Crystal & Symmetry & Case & Functional & Formation enthalpy [eV atom⁻¹] & observed \\
\hline
Sr$_4$CuFe$_3$O$_{12}$ & Im$\bar{3}$m & - & r2SCAN+U & -2.05 & - \\
ordered Hf$_{0.5}$Zr$_{0.5}$SnAs & P4mm & - & PET-OMAD-S (machine-learned potential) & -0.57 & - \\
LaIr2Ga2 & I4/mmm & - & MACE-MPA-0 (machine-learned potential) & -0.73 & - \\
YV$_5$Co$_3$ & P$\bar{3}$m1 & - & r²SCAN & 0.02 & - \\
V1.25In0.75O3 & C2/c & random alloy & r2SCAN+U & -2.24 & - \\
Ta3.75Nb1.25Si3 & I4/mcm & random alloy & r²SCAN & -0.69 & - \\
Mg10Si3O14(OH)4 & Pnn2 & - & r2SCAN+D4 & -2.75 & Mg10Si3O14(OH)4 (superhydrous B, Pnnm): formation enthalpy = -9328 kJ/mol (298 K, drop-solution calorimetry) \\
NaFeO3 & R-3 & - & r2SCAN+U & -1.36 & - \\
Au$_7$In$_2$Ge$_2$ & C2/m & - & r²SCAN & -0.06 & - \\
Mg$_2$Pd$_5$Ag & Pbam & - & r²SCAN & -0.44 & - \\
FrAgCu2Cl4 & I222 & - & r2SCAN+rVV10 & -1.01 & - \\
CsBiSnS3 & P21/m & - & r2SCAN+rVV10 & -0.78 & - \\
CsNaMnCl$_4$Br$_2$ & I$\bar{4}$m2 & - & GGA-PBEsol & -1.34 & - \\
Ti$_3$Pd$_3$Au$_2$ & P4/mmm & - & r²SCAN & -0.57 & - \\
Zr$_3$VN$_2$ & Amm2 & - & r²SCAN & -1.22 & - \\
C$_{14}$H$_{16}$MgN$_2$O$_{12}$ & P$\bar{1}$ & - & r2SCAN+rVV10 & -0.59 & - \\
SrCaCuZn & R3m & - & r2SCAN+rVV10 & -0.13 & - \\
Rh$_2$CoAgAl$_4$ & R$\bar{3}$m & - & r²SCAN & -0.64 & - \\
La$_7$Pt$_2$Ag$_2$ & Imm2 & - & r²SCAN & -0.56 & - \\
La2O2(N2)(NO3)2 & C2/m & - & r2SCAN+U & -1.63 & - \\
CuAl5Se8 & F-43m & - & PET-OMat-S (machine-learned potential) & -0.76 & - \\
Mn$_3$As$_2$ & Ibam & - & r2SCAN+rVV10 & -0.41 & - \\
AuSnGeTe3 & P21/m & - & r2SCAN+rVV10 & -0.09 & - \\
NbCoRu & Ama2 & NM calculation & r²SCAN & 0.07 & - \\
Nb$_2$Pd$_9$In & P4/mmm & - & r²SCAN & -0.44 & - \\
Sc2PtSi & Amm2 & - & r²SCAN & -1.09 & - \\
HfCoCuIn & F$\bar{4}$3m & - & r²SCAN & -0.22 & - \\
SrIn$_2$CdCl$_6$ & R3 & - & HSE & -1.47 & - \\
Sn7Si2C3 & Cm & - & GGA-PBEsol & 0.63 & - \\
Rb$_4$MnBr$_6$ & R$\bar{3}$c & - & r2SCAN+U+rVV10 & -1.81 & - \\
filled skutterudite EuOs$_4$Sb$_{12}$ & - & - & r2SCAN+rVV10 & -0.21 & - \\
Fe & Im$\bar{3}$m & NM calculation & r²SCAN & 1.06 & - \\